Calculated properties

Crystal	Symmetry	Functional	Result
cubic perovskite YAlO3	Pm-3m	MACE-MPA-0 (machine-learned potential)	unit-cell volume 51.12 Å³; number of formula units Z 1
SrMn2SbBi	#156	MACE-MPA-0 (machine-learned potential)	unit-cell volume (Z = 1) 143.0 Å³